ReRuP (Pnma, No. 62) by r2SCAN → total magnetic moment 0.00 μB per formula unit